Calculations on monoclinic praseodymium pentaphosphide [#11] with hybrid DFT (HSE06) yield a undoped Seebeck coefficient (third, 300 K) of 176 μV/K, a undoped Seebeck coefficient (third, 600 K) of 61 μV/K and a undoped Seebeck coefficient (third, 900 K) of 20 μV/K.
With HSE06 + SOC, we obtain for monoclinic Ca1 Cu1 Sc1 Se3 [#11] a undoped Seebeck coefficient (best conducting, 600 K) of 40 μV/K, a undoped Seebeck coefficient (best conducting, 900 K) of 6 μV/K, a undoped Seebeck coefficient (second, 600 K) of -949 μV/K, a undoped Seebeck coefficient (second, 900 K) of -691 μV/K, a undoped Seebeck coefficient (third, 600 K) of 836 μV/K and a undoped Seebeck coefficient (third, 900 K) of 694 μV/K.
With r²SCAN + SOC, we obtain for tetragonal Ga2 Mg1 Te4 [#82] a undoped Seebeck coefficient (a, 900 K) of -172 μV/K and a undoped Seebeck coefficient (c, 900 K) of -80 μV/K.
With r²SCAN + SOC, we obtain for orthorhombic Hg1 O4 Zn3 [#31] (remark: The undoped crystal's own electrons and holes change the coefficient by 10 μV/K or more up to 10¹⁹ per cm³ at 300 K, up to 10²⁰ at 600 K and up to 10²⁰ at 900 K, and the second set's often at heavier doping and lower temperature too. Those values, of which some even have their sign reversed, hang on the gap, and on giving electrons and holes the same relaxation time. r2SCAN usually makes a gap too narrow. HSE06 gives these bands a gap of 1.22 eV) a undoped Seebeck coefficient (a, 300 K) of -135 μV/K, a undoped Seebeck coefficient (a, 600 K) of -102 μV/K, a undoped Seebeck coefficient (a, 900 K) of -92 μV/K, a undoped Seebeck coefficient (b, 300 K) of -150 μV/K, a undoped Seebeck coefficient (b, 600 K) of -106 μV/K and a undoped Seebeck coefficient (b, 900 K) of -92 μV/K.
Calculations on Sr2TaO3N [Cmcm] with r²SCAN + SOC yield a undoped Seebeck coefficient (a, 900 K) of -414 μV/K, a undoped Seebeck coefficient (b, 900 K) of -417 μV/K and a undoped Seebeck coefficient (c, 900 K) of -148 μV/K.
With r²SCAN + SOC, we obtain for rhombohedral Br12 Co1 Sc7 [#148] (remark: The undoped crystal's own electrons and holes change the coefficient by 10 μV/K or more up to 10¹⁹ per cm³ at 300 K, up to 10²¹ at 600 K and up to 10²¹ at 900 K, and the second set's often at heavier doping and lower temperature too. Those values hang on the gap, and on giving electrons and holes the same relaxation time. r2SCAN usually makes a gap too narrow. HSE06 gives these bands a gap of 0.64 eV) a undoped Seebeck coefficient (300 K) of 217 μV/K, a undoped Seebeck coefficient (600 K) of 157 μV/K and a undoped Seebeck coefficient (900 K) of 129 μV/K.
Calculations on rhombohedral Ag6 As1 S6 Sb1 [#146] with r²SCAN + SOC yield a undoped Seebeck coefficient (a, 600 K) of 53 μV/K, a undoped Seebeck coefficient (a, 900 K) of 112 μV/K, a undoped Seebeck coefficient (c, 600 K) of -525 μV/K and a undoped Seebeck coefficient (c, 900 K) of -396 μV/K.